{"compound": "tetragonal Rb2MnBr4", "space_group": "I4/mmm", "method": "MACE-MPA-0 (machine-learned potential)", "remark": "not the ground state", "volume of the unit cell (Z = 2) [Å³]": 507.9}
{"compound": "orthorhombic TmCrGe", "space_group": "Imma", "method": "DFT-r2SCAN", "volume of the unit cell [Å³]": 913.4, "number of atoms in the cell": 48}
{"compound": "rhombohedral AgScS2", "space_group": "R-3m", "method": "DFT-r2SCAN", "volume of the unit cell (hexagonal axes, Z = 3) [Å³]": 233.2}
{"compound": "trigonal SrPb2Te3", "space_group": "P-3m1", "method": "PET-MAD-S 1.6 (machine-learned potential)", "volume of the unit cell [Å³]": 215.0, "number of atoms in the cell": 6, "volume per atom [Å³]": 35.83}
{"compound": "orthorhombic Mg2NbN3", "space_group": "Fddd", "method": "DFT-r2SCAN", "volume of the unit cell [Å³]": 998.4, "number of formula units Z": 16, "volume per atom [Å³]": 10.40}
{"compound": "monoclinic TiGe2O6", "space_group": "Cc", "method": "DFT-r2SCAN", "volume of the unit cell (Z = 4) [Å³]": 524.9}
{"compound": "tetragonal WRu2Ga", "space_group": "P4/mmm", "method": "PET-OMAD-S (machine-learned potential)", "volume of the unit cell (Z = 1) [Å³]": 55.60}
{"compound": "tetragonal Bi3O4At", "space_group": "P4/mmm", "method": "PET-MAD-S 1.6 (machine-learned potential)", "volume of the unit cell (Z = 1) [Å³]": 158.5}
{"compound": "Al6NP3Sb2", "space_group": "P3m1", "method": "DFT-PBE", "volume of the unit cell [Å³]": 262.3, "number of atoms in the cell": 12, "volume per atom [Å³]": 21.86}
{"compound": "tetragonal SrMgPF", "space_group": "P4/nmm", "method": "DFT-HSE06", "volume of the unit cell [Å³]": 159.0, "number of atoms in the cell": 8}
{"compound": "tetragonal Y2PdIn8", "space_group": "P4/mmm", "method": "DFT-r2SCAN", "volume of the unit cell (Z = 1) [Å³]": 261.6, "volume per atom [Å³]": 23.78}
{"compound": "MoP2", "space_group": "Cmc21", "method": "r²SCAN+rVV10", "volume of the unit cell (Z = 4) [Å³]": 175.9, "volume per atom [Å³]": 14.66}
{"compound": "orthorhombic Ti(CN2)2", "space_group": "Pbcn", "method": "r²SCAN+rVV10", "volume of the unit cell (28 atoms) [Å³]": 374.6}
{"compound": "tetragonal SrBaZr2O6", "space_group": "P4/mmm", "method": "AM05", "volume of the unit cell [Å³]": 144.1, "number of formula units Z": 1}
{"compound": "cubic ordered InAs0.75P0.25", "space_group": "Pm-3m", "method": "DFT-r2SCAN", "volume of the unit cell (8 atoms) [Å³]": 179.3, "volume per atom [Å³]": 22.42}
{"compound": "Ga5AlAs6", "space_group": "P3m1", "method": "PET-OMat-S (machine-learned potential)", "volume of the unit cell (12 atoms) [Å³]": 285.3}
{"compound": "triclinic InTaS4", "space_group": "P1", "method": "r²SCAN+rVV10", "volume of the unit cell [Å³]": 1591, "number of formula units Z": 12}
{"compound": "trigonal TaSiC2", "space_group": "P3m1", "method": "DFT-PBE", "volume of the unit cell [Å³]": 148.6, "number of formula units Z": 3}
{"compound": "hexagonal Co2Al2O5", "space_group": "P6_3/mmc", "method": "PBE+U", "volume of the unit cell [Å³]": 189.5, "number of formula units Z": 2}
{"compound": "NiCo2Pt", "space_group": "P4/mmm", "method": "mBEEF", "volume of the unit cell (4 atoms) [Å³]": 47.90}
{"compound": "rocksalt sodium bromide", "method": "DFT-PBEsol", "volume of the unit cell [Å³]": 208.6, "number of formula units Z": 4}
{"compound": "trigonal Hg2BeTe3", "space_group": "P-3m1", "method": "PBEsol+D3(BJ)", "volume of the unit cell [Å³]": 139.5, "number of formula units Z": 1}
{"compound": "hexagonal Ba2Sn3O8", "space_group": "P6_3mc", "method": "DFT-r2SCAN", "volume of the unit cell [Å³]": 438.1, "number of formula units Z": 2}
{"compound": "CoPd3GeSi3", "space_group": "Pm", "method": "DFT (LDA)", "volume of the unit cell (Z = 1) [Å³]": 110.5}